First-principles data

AlAg4 (P2_13, cubic)
functional: r2SCAN
closest Ag–Al contact distance: 2.61 Å

Li3NdSb2 (P-3m1)
functional: r2SCAN
N_5d(E_F) of Nd in states/(eV·Nd atom): 0.062
N_5s(E_F) of Sb in states/(eV·Sb atom): 0.00
N_5p(E_F) of Sb in states/(eV·Sb atom): 0.012

TiNiPd6Te (I4/mmm)
functional: r2SCAN
D_calc: 10.33 g/cc
E_hull (compound itself excluded from the hull): 46 meV atom⁻¹
atomization energy per atom: 4.41 eV/atom
DOS(E_F): 0.41 per eV per atom

OsLi6N4 (P4_2/nmc, tetragonal)
functional: HSE06
max abs(m) in Os atomic spheres: 0.69 Bohr magnetons
max abs(m) in N atomic spheres: 0.14 Bohr magnetons

silver bismuth tungstate (C2/m, monoclinic)
functional: r2SCAN+SOC
VB spin splitting: 0.00 meV
k-linear spin-splitting coefficient of the valence band: 0.00 eV Å
spin-splitting energy ΔE (CB): 0.00 meV
CB spin-splitting coefficient α: 0.00 eV Å

MnV2P3O12 (C2/c, monoclinic)
functional: r2SCAN+U
O 2p electron count per atom (filled states): 5.0
E_F-referenced center of mass of the occupied O 2p partial DOS: -4.82 eV

vanadocene (C10H10V)
functional: r2SCAN+rVV10 shifted to the HSE06 gap
direct absorption onset at α = 1 μm⁻¹: 3.91 eV
calculated onset energy in excess of the band gap E_g: 0.11 eV
direct absorption onset at α = 10 μm⁻¹: 5.65 eV
direct absorption coefficient at 589 nm: 0.00 per μm
theoretical maximum power conversion efficiency of a 0.5 μm thick solar cell from direct absorption: 0.1 %

C3H5NO2SZn (P2_12_12_1, orthorhombic)
functional: r2SCAN and r2SCAN+rVV10
remark: signs depend on the cell's orientation
r41^ion: -0.10 pm/V
r52^ion: 0.45 pm/V
r63^ion: 0.31 pm/V

Hf4C2BiP (P-6m2, hexagonal)
functional: r2SCAN
avg. Bader vol. (Hf): 13.1 Å3
avg. Bader vol. (C): 14.9 Å3
avg. Bader vol. (Bi): 29.6 Å3
avg. Bader vol. (P): 21.3 Å3

ScMg2SbO6 (R3, rhombohedral), hole transport
functional: r2SCAN+SOC
S at carrier concentration 1e+18 cm⁻³ and T = 900 K: 913 uV/K
S at carrier concentration 1e+19 cm⁻³ and T = 900 K: 714 uV/K
S at carrier concentration 1e+20 cm⁻³ and T = 900 K: 516 uV/K
S at carrier concentration 1e+21 cm⁻³ and T = 900 K: 318 uV/K

P42/mnm ZnF2(101) on P42/mnm SnO2(101), fit 3
functional: r2SCAN+rVV10
work of separation: 2.58 J m⁻²
shortest nearest-neighbor distance across the interface: 1.96 Å
interfacial dipole energy: -0.203 eV

CaY2F8 (Fmm2), holes
functional: HSE06+SOC
remark: The holes are so heavy that they may hop rather than move in bands, which the calculation assumes
S at carrier concentration 1e+18 cm⁻³ and T = 600 K: 858 uV/K
S at carrier concentration 1e+19 cm⁻³ and T = 600 K: 660 uV/K
S at carrier concentration 1e+20 cm⁻³ and T = 600 K: 461 uV/K
S at carrier concentration 1e+21 cm⁻³ and T = 600 K: 263 uV/K

Ni2Nb (Cmcm, orthorhombic), +1.6% (001) biaxial strain, out-of-plane dimension fixed
functional: PBEsol
remark: without LO-TO splitting
highest-frequency Γ mode without LO–TO splitting: 230 cm⁻¹

Pt3Pd9Hf2Sc2 (Fmm2, orthorhombic)
functional: r2SCAN
calculated electronic band gap: 0.00 eV

CaPtSn (P-62m)
functional: r2SCAN
calcium electric field gradient (V_zz): -1.30 ×10²¹ V/m²
Ca-site field-gradient asymmetry parameter: 0.04
magnitude of the Ca quadrupole coupling constant: 1.28 MHz
highest NQR transition frequency for Ca: 0.274 MHz
tin electric field gradient (V_zz): 6.61 ×10²¹ V/m²
Sn-site field-gradient asymmetry parameter: 0.41

R-3 CaSnO3(10-14) on Cmcm Sr2Ta2O7(010)
functional: r2SCAN+rVV10
work of separation: 1.15 J m⁻²
shortest nearest-neighbor distance across the interface: 2.26 Å
interfacial dipole energy: 1.37 eV

AlMgBa (Pnma, orthorhombic)
functional: r2SCAN
Ba 5p electron count per atom (filled states): 6.0
E_F-referenced center of mass of the occupied Ba 5p partial DOS: -13.84 eV
Al 3p electron count per atom (filled states): 3.4
E_F-referenced center of mass of the occupied Al 3p partial DOS: -1.11 eV

NbO2 (I41/amd)
functional: r2SCAN
B_0: 201 GPa
experimental value: NbO2 (I41/a): bulk modulus 235 GPa

V2ZrC (Cmcm, orthorhombic), (010)-plane biaxial strain: +2.4%
functional: PBEsol
average DOS within approximately ±0.2 eV of the Fermi level: 0.786 states/eV per atom
strain-induced change in total energy: 18.18 meV atom⁻¹
average of the two in-plane principal stresses (tension taken as positive): 9.502 GPa

SrMg2(AsO4)2 (P-1)
functional: r2SCAN
root-mean-square displacement of strontium atoms along a at 298 K: 0.101 Å
RMS atomic displacement (Sr, b axis, 298 K): 0.097 Å
root-mean-square displacement of strontium along the c axis at 298 K: 0.087 Å
root-mean-square displacement of magnesium atoms along a at 298 K: 0.077 Å
RMS atomic displacement (Mg, b axis, 298 K): 0.096 Å
root-mean-square displacement of magnesium along the c axis at 298 K: 0.090 Å

orthorhombic perovskite-structured SrHfO3(001) with a Cd(0001) overlayer
functional: r2SCAN+rVV10 with HSE06 band edges
n-SBH: 2.03 eV

Bi3AcS6 (P2_1/m, monoclinic), Bi on the S site, 2e site (0.1, 0.25, 0.93)
functional: HSE06
remark: further charges may be stable
transition level ε(3+/0) measured from the VBM: 0.65 eV
transition level ε(3+/0) measured down from the CBM: 1.39 eV
transition level ε(0/-) measured from the VBM: 0.76 eV
transition level ε(0/-) measured down from the CBM: 1.27 eV

Al3PdRh2Zr3 (P31m, trigonal), Co atom occupying a Rh lattice site, on 1 of 6 sublattice sites
functional: r2SCAN
cell length a: 7.197 Å
c-axis length: 3.441 Å
⟨d⟩ from the doped site to its 9 NNs: 2.707 Å
atomic volume change ΔΩ/Ω_0: -0.938 %

CrB-type YGe
functional: r2SCAN
d_NN(Ge–Ge): 2.69 Å
closest Y–Ge contact distance: 2.97 Å

W3NbSi8 (Pmmm, orthorhombic)
functional: MACE-MPA-0 (machine-learned potential)
lowest q = 0 optical phonon frequency ν_opt (minus sign if imaginary): 113.8 cm⁻¹

NbTiN2 (P4/mmm, tetragonal), neutral vacant Ti site, Ti-rich limit
functional: r2SCAN
defect formation energy: 1.90 eV

In3AuLa6 (Pnnm, orthorhombic)
functional: r2SCAN
La 5d electron count per atom (filled states): 2.2
E_F-referenced center of mass of the occupied La 5d partial DOS: -1.52 eV
La 4f electron count per atom (filled states): 0.1
E_F-referenced center of mass of the occupied La 4f partial DOS: -1.04 eV
Au 5d electron count per atom (filled states): 9.4
E_F-referenced center of mass of the occupied Au 5d partial DOS: -5.21 eV

CuRbSe4 (P2_12_12_1, orthorhombic)
functional: r2SCAN+rVV10
shear modulus G: 13.7 GPa
Young's modulus E: 33.8 GPa
Poisson's ratio: 0.23
D_calc: 4.85 g/cc
bulk modulus B: 19.8 GPa
A_U: 1.1

Au3GeP7 (P21/m)
functional: r2SCAN+SOC
remark: The undoped crystal's own electrons and holes change the coefficient by 10 μV/K or more up to 10²⁰ per cm³ at 300 K, up to 10²¹ at 600 K and up to 10²¹ at 900 K, and the second set's often at heavier doping and lower temperature too. Those values hang on the overlap, and on giving electrons and holes the same relaxation time. r2SCAN can close a real gap. HSE06 gives these bands no gap
undoped thermopower S at 300 K with relaxation time inversely proportional to the DOS: -15 uV/K
undoped thermopower S at 600 K with relaxation time inversely proportional to the DOS: -21 uV/K
undoped thermopower S at 900 K with relaxation time inversely proportional to the DOS: -18 uV/K

Sc2Se2Te (R-3m)
functional: rVV10
directional harmonic mean hole mass ⟨1/m_h*⟩⁻¹: 0.267 mₑ
G_H: 18.08 GPa
Hill Young's modulus E_H: 46.27 GPa
elastic stiffness c11: 86.85 GPa
elastic stiffness c12: 24.91 GPa

Pu3NaRb2O12 (R-3m, rhombohedral)
functional: r2SCAN+U
VBM offset between the two spin channels: 0.09 eV
E_CBM(opposite spin) − E_CBM: 0.05 eV

IrCoTi6 (Pm-3, cubic)
functional: r2SCAN
largest site-resolved magnetic moment: 0.98 Bohr magnetons
saturation magnetisation μ_0M_s: 0.22 T
modulus of the electron spin polarization P(E_F): 9 %